Calculated properties

Q: What does r2SCAN+rVV10+SOC give for CS14 (space group R-3m)?
A: The volume of the conventional unit cell (hexagonal axes, Z = 3) is 1141 Å³ and the volume per atom is 25.36 Å³.

Task: estimate the r2SCAN result for VSn (space group I4/mmm).
Answer: volume of the conventional unit cell 152.4 Å³ and number of atoms in the cell 8